According to LDA, trigonal PtOSe [P3m1] has a unit-cell volume of 42.80 Å³ and a number of formula units Z of 1.